DFT results

r²SCAN predicts that Y4IrZn3 (P4/mmm) has an average QTAIM charge of Y of 1.54 e, an average QTAIM charge of Ir of -2.06 e and an average QTAIM charge of Zn of -1.37 e.
r²SCAN gives MgFeB4 (Cmmm) an average QTAIM charge of Mg of 1.72 e, an average QTAIM charge of Fe of 0.49 e and an average QTAIM charge of B of -0.55 e.
r2SCAN+rVV10 predicts that NaCdAuTe2 (Pccm, #49) has an average QTAIM charge of Na of 0.84 e, an average QTAIM charge of Cd of 0.64 e, an average QTAIM charge of Au of -0.42 e and an average QTAIM charge of Te of -0.53 e.
r²SCAN gives BaMg10Ag2 (Fmmm) an average QTAIM charge of Ba of 1.01 e and an average QTAIM charge of Ag of -2.48 e.
r2SCAN+U predicts that Cu3ZnCo4O12 (Im-3, #204) has an average QTAIM charge of Cu of 1.31 e, an average QTAIM charge of Zn of 1.42 e, an average QTAIM charge of Co of 1.60 e and an average QTAIM charge of O of -0.98 e.
r²SCAN predicts that ScZn2 (P-62m, #189) has an average QTAIM charge of Sc of 1.52 e and an average QTAIM charge of Zn of -0.76 e.
r²SCAN predicts that BaAu2Si (Pm) has an average QTAIM charge of Ba of 1.42 e, an average QTAIM charge of Au of -0.95 e and an average QTAIM charge of Si of 0.47 e.
r²SCAN predicts that Ba3Ga4Al2 (C2/m, #12) has an average QTAIM charge of Ba of 1.16 e, an average QTAIM charge of Ga of -1.11 e and an average QTAIM charge of Al of 0.49 e.
r²SCAN predicts that EuMgNi2Ge2 (P-3m1, #164) has an average QTAIM charge of Eu of 1.36 e, an average QTAIM charge of Mg of 1.60 e, an average QTAIM charge of Ni of -0.65 e and an average QTAIM charge of Ge of -0.83 e.
r²SCAN gives Zr4CuAl (I422, #97) an average QTAIM charge of Zr of 0.65 e, an average QTAIM charge of Cu of -1.80 e and an average QTAIM charge of Al of -0.63 e.
r²SCAN predicts that La3Sc2Ge3 (P63/mcm, #193) has an average QTAIM charge of La of 1.15 e, an average QTAIM charge of Sc of 1.36 e and an average QTAIM charge of Ge of -2.01 e.
r²SCAN predicts that Heusler AgAuZn2 has an average QTAIM charge of Ag of -0.13 e, an average QTAIM charge of Au of -0.83 e and an average QTAIM charge of Zn of 0.48 e.
r2SCAN+rVV10 predicts that NaInSeS (I212121, #24) has an average QTAIM charge of Na of 0.86 e, an average QTAIM charge of In of 1.26 e, an average QTAIM charge of Se of -1.01 e and an average QTAIM charge of S of -1.11 e.
r2SCAN+U predicts that AcMnGeO5 (C2/c, #15) has an average QTAIM charge of Mn of 1.86 e, an average QTAIM charge of Ac of 2.37 e, an average QTAIM charge of Ge of 2.40 e and an average QTAIM charge of O of -1.32 e.
r²SCAN gives Ca3IrAg (Fmmm) an average QTAIM charge of Ca of 1.26 e, an average QTAIM charge of Ir of -2.23 e and an average QTAIM charge of Ag of -1.54 e.
r²SCAN gives ZnInGa3 (I4mm, #107) an average QTAIM charge of Zn of -0.12 e, an average QTAIM charge of In of 0.37 e and an average QTAIM charge of Ga of -0.08 e.
r²SCAN predicts that Ni2Pt8Ge (C2/m) has an average QTAIM charge of Ni of 0.54 e, an average QTAIM charge of Pt of -0.23 e and an average QTAIM charge of Ge of 0.80 e.
r²SCAN gives La2InGe2 (P4/mbm, #127) an average QTAIM charge of La of 1.40 e, an average QTAIM charge of In of -0.40 e and an average QTAIM charge of Ge of -1.20 e.
r²SCAN predicts that Sc6NiIr5 (Cmmm, #65) has an average QTAIM charge of Sc of 1.61 e, an average QTAIM charge of Ni of -0.91 e and an average QTAIM charge of Ir of -1.75 e.
r2SCAN+rVV10 gives Zr4TiTe8 (C2/m) an average QTAIM charge of Zr of 1.66 e, an average QTAIM charge of Ti of 1.30 e and an average QTAIM charge of Te of -0.99 e.
r²SCAN gives Sr2Rh12P7 (P-3, #147) an average QTAIM charge of Sr of 1.36 e, an average QTAIM charge of Rh of -0.13 e and an average QTAIM charge of P of -0.17 e.
r²SCAN gives AgSnO(AsO4) (C2/c) an average QTAIM charge of Ag of 0.73 e, an average QTAIM charge of Sn of 2.65 e, an average QTAIM charge of As of 2.85 e and an average QTAIM charge of O of -1.25 e.
r2SCAN+rVV10 gives BiIn2Te4 (P4/nnc) an average QTAIM charge of Bi of 0.60 e, an average QTAIM charge of In of 0.82 e and an average QTAIM charge of Te of -0.56 e.
r²SCAN predicts that TaNi5Cu2 (I4/mmm) has an average QTAIM charge of Ta of 1.36 e, an average QTAIM charge of Ni of -0.28 e and an average QTAIM charge of Cu of 0.01 e.